First-principles data

formula	symmetry	theory	result
RhB	I4/mmm	MS-B86bl	unit cell volume 94.81 Å³; number of formula units Z 4
Ir3InB	Pm-3m	r2SCAN meta-GGA	conventional cell volume (Z = 1) 70.95 Å³
Ni3Sn	P6_3/mmc	r2SCAN+SOC	unit-cell volume (8 atoms) 100.2 Å³; volume per atom 12.52 Å³
ScCuOS	P4/nmm	GGA-PBEsol	unit-cell volume 105.8 Å³; number of formula units Z 2
skutterudite NiSb3	-	SevenNet-0 (machine-learned potential)	unit cell volume 786.0 Å³; number of atoms in the cell 32; volume per atom 24.56 Å³
CaAs2	C2/m	r2SCAN meta-GGA	cell volume V (6 atoms) 151.1 Å³
Li3Sc5W12Si16	P1	GGA-PBEsol	volume of the conventional unit cell (36 atoms) 543.2 Å³
CuSb2Au	Cmmm	GGA-PBE	unit-cell volume 180.1 Å³; number of atoms in the cell 8
half-Heusler TaPtGa	-	r2SCAN meta-GGA	conventional cell volume 218.0 Å³; number of atoms in the cell 12
NbW2Si6	Fmmm	GGA-PBEsol	volume of the conventional unit cell 494.6 Å³; number of atoms in the cell 36
body-centered cubic W	-	GFN1-xTB (tight binding)	cell volume V 34.18 Å³; number of atoms in the cell 2
zinc-blende GaN	F-43m	vdW-DF2	unit-cell volume (8 atoms) 99.76 Å³; volume per atom 12.47 Å³
Ga7N3Sb3As	P1	r2SCAN meta-GGA	unit-cell volume (Z = 1) 264.9 Å³
PdZnO2	R-3m	GGA-PBEsol	unit cell volume (hexagonal axes) 136.9 Å³; number of formula units Z 3; volume per atom 11.41 Å³
TcFe14Co	Cmmm	r2SCAN meta-GGA	cell volume 378.2 Å³; number of atoms in the cell 32
K4Na2AsP	P-6m2	r2SCAN+rVV10	unit cell volume 245.6 Å³; number of atoms in the cell 8; volume per atom 30.70 Å³
SrSi2	P-3m1	DFT-LDA	unit-cell volume 66.92 Å³; number of atoms in the cell 3
La5Sc4Si4	I4/m	r2SCAN meta-GGA	unit cell volume 691.9 Å³; number of atoms in the cell 26; volume per atom 26.61 Å³
ZrW2Mo3N6	P312	MS-PBEl	unit cell volume 124.4 Å³; number of formula units Z 1
LiH2AsO4	C2/m	r2SCAN+D4	unit cell volume 133.8 Å³; number of atoms in the cell 16; volume per atom 8.360 Å³
RbKMgH4	I4mm	GGA-PBEsol	unit-cell volume (14 atoms) 226.3 Å³; volume per atom 16.16 Å³
SrIn2I4	C2/m	DFT-LDA	cell volume (Z = 2) 536.4 Å³
CaGe2As2	R-3m	r2SCAN meta-GGA	volume of the unit cell (hexagonal axes, Z = 3) 338.1 Å³
Ca2PdAu3Ga2	P3m1	HSE06 hybrid DFT	conventional cell volume 164.3 Å³; number of atoms in the cell 8; volume per atom 20.54 Å³